Sb4Sc3Sr3 [#10] was studied in r²SCAN, where its unit cell volume (20 atoms) equals 624.0 Å³. C3H3AgN2O3S [#14] was studied in r2SCAN+rVV10, where its unit cell volume equals 550.2 Å³ and its number of formula units Z equals 4. Within GGA-PBEsol, AsCu3Se4 [#42] is found to have a unit cell volume of 676.3 Å³ and a number of atoms in the cell of 32. Within r2SCAN+rVV10, HfTa5Mo6 [Immm] is found to have a unit cell volume of 401.0 Å³, a number of atoms in the cell of 24 and a volume per atom of 16.71 Å³. Within PET-OMat-S (machine-learned potential), Ga5N3As2 [R3m] is found to have a unit cell volume (hexagonal axes) of 479.3 Å³ and a number of atoms in the cell of 30. MnP4 [#15] was studied in r²SCAN, where its unit cell volume equals 298.6 Å³ and its number of formula units Z equals 4. MoNi [#166] was studied in r2SCAN+rVV10, where its unit cell volume (hexagonal axes, Z = 3) equals 78.68 Å³ and its volume per atom equals 13.11 Å³. NiAs-type CrSe [P63/mmc] was studied in r2SCAN+rVV10, where its unit cell volume (4 atoms) equals 76.00 Å³. Within GGA-PBEsol, Zr6ON [R32] is found to have a unit cell volume (hexagonal axes) of 842.9 Å³ and a number of formula units Z of 6. MgPt4Sb4Y3 [#215] was studied in r²SCAN, where its unit cell volume equals 278.2 Å³, its number of atoms in the cell equals 12 and its volume per atom equals 23.19 Å³. Within LDA, CdMnZn2 [#139] is found to have a unit cell volume (Z = 2) of 114.9 Å³. Within PET-OMat-S+D3(BJ) (machine-learned potential), CO2 [#136] is found to have a unit cell volume of 91.64 Å³ and a number of formula units Z of 2. Within optB88-vdW, h-BN [#194] is found to have a unit cell volume (4 atoms) of 35.34 Å³ and a volume per atom of 8.835 Å³. Within r2SCAN+U, Li3MnO6Sb [#5] is found to have a unit cell volume (Z = 2) of 218.7 Å³. Al2PtSrZn [#107] was studied in r2SCAN-L, where its unit cell volume (Z = 2) equals 202.8 Å³. Within r²SCAN, pyrochlore Ge2In2O7 is found to have a unit cell volume of 923.1 Å³ and a number of atoms in the cell of 88. CrGe5SeTe6 [#160] was studied in r²SCAN, where its unit cell volume (hexagonal axes) equals 1071 Å³, its number of formula units Z equals 3 and its volume per atom equals 27.46 Å³. Within r2SCAN+U+rVV10, C12H20N2NiO12 [P-1] is found to have a unit cell volume (47 atoms) of 392.0 Å³. Within r²SCAN, PtS [#225] is found to have a unit cell volume (Z = 4) of 126.5 Å³ and a volume per atom of 15.81 Å³. Al2B2MoNb3 [#156] was studied in MS-B86bl, where its unit cell volume equals 119.0 Å³, its number of atoms in the cell equals 8 and its volume per atom equals 14.87 Å³. AgPtGa8 [C222] was studied in GGA-PBEsol, where its unit cell volume (20 atoms) equals 356.4 Å³ and its volume per atom equals 17.82 Å³. NiAs-type AuSn was studied in GGA-PBEsol, where its unit cell volume equals 90.18 Å³ and its number of atoms in the cell equals 4. Within SOGGA, Al3Fe2Pt [#123] is found to have a unit cell volume (Z = 1) of 73.40 Å³. Within GGA-PBE, NiS3 [P21] is found to have a unit cell volume of 397.1 Å³ and a number of formula units Z of 4. As4CsRbV2 [#216] was studied in PET-MAD-S 1.6 (machine-learned potential), where its unit cell volume (32 atoms) equals 1158 Å³ and its volume per atom equals 36.18 Å³. F7LiVZn [#2] was studied in r2SCAN+U, where its unit cell volume (20 atoms) equals 222.6 Å³. Within GGA-PBE, B2 MgPd is found to have a unit cell volume of 33.16 Å³, a number of formula units Z of 1 and a volume per atom of 16.58 Å³. Al3Mo [#123] was studied in HSE, where its unit cell volume equals 62.43 Å³, its number of formula units Z equals 1 and its volume per atom equals 15.61 Å³. Within GGA-PBEsol, AlLa2O6Y [#225] is found to have a unit cell volume of 510.9 Å³ and a number of formula units Z of 4. Within PET-OMat-S (machine-learned potential), Cu3Au-type Ir3Nb is found to have a unit cell volume of 60.65 Å³ and a number of formula units Z of 1. Within GGA-PBEsol, Cu2GdP2 [#139] is found to have a unit cell volume (10 atoms) of 152.2 Å³. Within r2SCAN+U+rVV10, AgCl6FeMn [#146] is found to have a unit cell volume (hexagonal axes, 27 atoms) of 599.4 Å³.